Compound & Space group & Method & Remark & Net magnetic moment [μB per formula unit] \\
\hline
Al3 Co1 Mo2 & No. 194 & DFT (r2SCAN) & the magnetic order is undecided & 0.00 \\
CaVSi2O6 & C2/c & r²SCANh & - & 0.00 \\
Ge2 Li7 O10 V1 & No. 8 & DFT (r2SCAN) & - & 0.00 \\
Fe2 In5 Zr1 & No. 139 & DFT (r2SCAN) & another spin order may be lower & 4.94 \\
Cd1 Co1 O2 & No. 47 & vdW-DF-C09 & - & 0.00 \\
Fe1 Ni2 Pt1 & No. 47 & DFT-PBE & not the ground state & 0.00 \\
Li2BeSnTe4 & I-42m & r²SCAN+rVV10 & - & 0.00 \\
β-RbCuC₂ & - & DFT (r2SCAN) & - & 0.00 \\
Ag1 Na2 O2 & No. 71 & DFT (r2SCAN) & - & 0.00 \\
Ca4 N12 P6 Te1 & No. 217 & DFT (r2SCAN) & - & 0.00 \\
Pt4Ge8P & P4mm & DFT (r2SCAN) & - & 0.00 \\
Ga2 Mn2 Y1 & No. 139 & DFT-PBEsol & not the ground state & 4.56 \\